Calculated properties

[DFT-r2SCAN] ScMg8N2 in P-3m1: shear modulus = 39 GPa, Young's modulus = 95 GPa